DFT results

Calculations on Ni15Zn4Al (P4/mmm, no. 123) with r2SCAN yield an energy above the ground-state hull of 18 meV atom⁻¹, an E_coh of 4.13 eV per atom, an electronic density of states at the Fermi level N(E_F) of 0.63 per eV per atom, an unenhanced Sommerfeld coefficient γ of 29.4 mJ/(mol K²) and a crystal density of 8.82 g/cm3.

Calculations on La2NiGa (P21/m, no. 11) with r2SCAN yield an energy above the ground-state hull of 52 meV atom⁻¹, an E_coh of 4.27 eV per atom, an electronic density of states at the Fermi level N(E_F) of 0.83 per eV per atom, an unenhanced Sommerfeld coefficient γ of 7.80 mJ/(mol K²) and a crystal density of 6.60 g/cm3.

With r2SCAN, we obtain for LaPtAlN (P4/nmm, no. 129) an energy above the ground-state hull of 99 meV atom⁻¹, an E_coh of 5.85 eV per atom, an electronic density of states at the Fermi level N(E_F) of 0.32 per eV per atom, an unenhanced Sommerfeld coefficient γ of 3.04 mJ/(mol K²), a crystal density of 8.89 g/cm3 and a ΔH_f (incl. SOC) of -1.345 eV per atom.

With r2SCAN, we obtain for Ti3PdPtIn3 (P-6, no. 174) an energy above the ground-state hull of 12 meV atom⁻¹, an E_coh of 4.43 eV per atom, an electronic density of states at the Fermi level N(E_F) of 0.39 per eV per atom, an unenhanced Sommerfeld coefficient γ of 7.36 mJ/(mol K²), a crystal density of 9.05 g/cm3 and a ΔH_f (incl. SOC) of -0.547 eV per atom.

Calculations on Y2Au (Cmc21, no. 36) with r2SCAN yield an energy above the ground-state hull of 67 meV atom⁻¹, an E_coh of 4.53 eV per atom, an electronic density of states at the Fermi level N(E_F) of 0.82 per eV per atom, an unenhanced Sommerfeld coefficient γ of 5.82 mJ/(mol K²), a crystal density of 7.51 g/cm3 and a ΔH_f (incl. SOC) of -0.674 eV per atom.

Calculations on Y2CuGe4 (Amm2, no. 38) with r2SCAN yield an energy above the ground-state hull of 22 meV atom⁻¹, an E_coh of 4.57 eV per atom, an electronic density of states at the Fermi level N(E_F) of 0.27 per eV per atom, an unenhanced Sommerfeld coefficient γ of 4.48 mJ/(mol K²) and a crystal density of 6.43 g/cm3.

Calculations on MgPd9Zn2 (P4/mmm) with r2SCAN yield an energy above the ground-state hull of 44 meV atom⁻¹, an E_coh of 3.83 eV per atom, an electronic density of states at the Fermi level N(E_F) of 0.95 per eV per atom, an unenhanced Sommerfeld coefficient γ of 26.9 mJ/(mol K²) and a crystal density of 10.45 g/cm3.

With r2SCAN, we obtain for NbIrGe (Pnma) an energy above the ground-state hull of 138 meV atom⁻¹, an E_coh of 6.40 eV per atom, an electronic density of states at the Fermi level N(E_F) of 0.20 per eV per atom, an unenhanced Sommerfeld coefficient γ of 1.38 mJ/(mol K²), a crystal density of 12.71 g/cm3 and a ΔH_f (incl. SOC) of -0.579 eV per atom.

With r2SCAN, we obtain for LaPd3Sb2 (C2/m) an energy above the ground-state hull of 0.0 meV atom⁻¹, an E_coh of 4.44 eV per atom, an electronic density of states at the Fermi level N(E_F) of 0.39 per eV per atom, an unenhanced Sommerfeld coefficient γ of 5.46 mJ/(mol K²), a crystal density of 9.12 g/cm3 and a ΔH_f (incl. SOC) of -0.876 eV per atom.

Calculations on ScAu2Ga (P63/mmc, no. 194) with r2SCAN yield an energy above the ground-state hull of 37 meV atom⁻¹, an E_coh of 4.09 eV per atom, an electronic density of states at the Fermi level N(E_F) of 0.52 per eV per atom, an unenhanced Sommerfeld coefficient γ of 4.92 mJ/(mol K²), a crystal density of 11.46 g/cm3 and a ΔH_f (incl. SOC) of -0.687 eV per atom.

Calculations on GdCo3P2 (Pmmn) with r2SCAN yield an energy above the ground-state hull of 8 meV atom⁻¹, an E_coh of 5.01 eV per atom, an electronic density of states at the Fermi level N(E_F) of 0.49 per eV per atom, an unenhanced Sommerfeld coefficient γ of 6.90 mJ/(mol K²) and a crystal density of 8.36 g/cm3.

With r2SCAN, we obtain for Ce8TaS17 (C2/m) an energy above the ground-state hull of 6 meV atom⁻¹, an E_coh of 5.50 eV per atom, an electronic density of states at the Fermi level N(E_F) of 0.91 per eV per atom, an unenhanced Sommerfeld coefficient γ of 55.9 mJ/(mol K²), a crystal density of 5.06 g/cm3 and a ΔH_f (incl. SOC) of -2.043 eV per atom.

Calculations on Ba2CaPd4Bi3 (P-4m2) with r2SCAN+rVV10 yield an energy above the ground-state hull of 31 meV atom⁻¹, an E_coh of 3.97 eV per atom, an electronic density of states at the Fermi level N(E_F) of 0.48 per eV per atom, an unenhanced Sommerfeld coefficient γ of 11.4 mJ/(mol K²), a crystal density of 8.68 g/cm3 and a ΔH_f (incl. SOC) of -0.726 eV per atom.

With r2SCAN+rVV10, we obtain for Y6IrSb2 (P-62m) an energy above the ground-state hull of 19 meV atom⁻¹, an E_coh of 5.28 eV per atom, an electronic density of states at the Fermi level N(E_F) of 0.43 per eV per atom, an unenhanced Sommerfeld coefficient γ of 9.09 mJ/(mol K²), a crystal density of 6.61 g/cm3 and a ΔH_f (incl. SOC) of -0.915 eV per atom.

Calculations on Fe3NiRh2 (Cmmm) with r2SCAN yield an energy above the ground-state hull of 79 meV atom⁻¹, an E_coh of 5.05 eV per atom, an electronic density of states at the Fermi level N(E_F) of 0.82 per eV per atom, an unenhanced Sommerfeld coefficient γ of 11.58 mJ/(mol K²) and a crystal density of 9.32 g/cm3.

Calculations on BaAu10Bi (Pmmm, no. 47) with r2SCAN yield an energy above the ground-state hull of 28 meV atom⁻¹, an E_coh of 3.43 eV per atom, an electronic density of states at the Fermi level N(E_F) of 0.32 per eV per atom, an unenhanced Sommerfeld coefficient γ of 9.2 mJ/(mol K²), a crystal density of 14.92 g/cm3 and a ΔH_f (incl. SOC) of -0.224 eV per atom.

Calculations on GaNbS2 (P-6m2, no. 187) with r2SCAN yield an energy above the ground-state hull of 133 meV atom⁻¹, an E_coh of 4.71 eV per atom, an electronic density of states at the Fermi level N(E_F) of 0.11 per eV per atom, an unenhanced Sommerfeld coefficient γ of 1.00 mJ/(mol K²) and a crystal density of 5.08 g/cm3.

Calculations on BaMg4Sn2 (P42/mnm, no. 136) with r2SCAN yield an energy above the ground-state hull of 19 meV atom⁻¹, an E_coh of 2.60 eV per atom, an electronic density of states at the Fermi level N(E_F) of 0.40 per eV per atom, an unenhanced Sommerfeld coefficient γ of 6.51 mJ/(mol K²), a crystal density of 4.06 g/cm3 and a ΔH_f (incl. SOC) of -0.398 eV per atom.

Calculations on HfRhZn11 (C2/m) with r2SCAN yield an energy above the ground-state hull of 59 meV atom⁻¹, an E_coh of 2.34 eV per atom, an electronic density of states at the Fermi level N(E_F) of 0.32 per eV per atom, an unenhanced Sommerfeld coefficient γ of 9.8 mJ/(mol K²), a crystal density of 8.79 g/cm3 and a ΔH_f (incl. SOC) of -0.188 eV per atom.

Calculations on Ba2Ag5In3 (Ibam, no. 72) with r2SCAN yield an energy above the ground-state hull of 39 meV atom⁻¹, an E_coh of 2.87 eV per atom, an electronic density of states at the Fermi level N(E_F) of 0.53 per eV per atom, an unenhanced Sommerfeld coefficient γ of 12.4 mJ/(mol K²) and a crystal density of 7.30 g/cm3.

With r2SCAN+rVV10, we obtain for InSnSb (P63mc, no. 186) an energy above the ground-state hull of 125 meV atom⁻¹, an E_coh of 2.98 eV per atom, an electronic density of states at the Fermi level N(E_F) of 0.36 per eV per atom, an unenhanced Sommerfeld coefficient γ of 2.52 mJ/(mol K²), a crystal density of 6.75 g/cm3 and a ΔH_f (incl. SOC) of -0.008 eV per atom.

With r2SCAN, we obtain for Ca2TiIr4Si3 (P-4m2, no. 115) an energy above the ground-state hull of 0.0 meV atom⁻¹, an E_coh of 6.12 eV per atom, an electronic density of states at the Fermi level N(E_F) of 0.41 per eV per atom, an unenhanced Sommerfeld coefficient γ of 9.7 mJ/(mol K²), a crystal density of 9.48 g/cm3 and a ΔH_f (incl. SOC) of -0.964 eV per atom.

With r2SCAN+rVV10, we obtain for Co2TiSe3 (P21/m) an energy above the ground-state hull of 93 meV atom⁻¹, an E_coh of 4.50 eV per atom, an electronic density of states at the Fermi level N(E_F) of 0.31 per eV per atom, an unenhanced Sommerfeld coefficient γ of 4.32 mJ/(mol K²) and a crystal density of 5.71 g/cm3.

With r2SCAN+rVV10, we obtain for KEuZnS3 (Cmcm) an energy above the ground-state hull of 49 meV atom⁻¹, an E_coh of 3.92 eV per atom, an electronic density of states at the Fermi level N(E_F) of 0.41 per eV per atom, an unenhanced Sommerfeld coefficient γ of 5.88 mJ/(mol K²) and a crystal density of 3.92 g/cm3.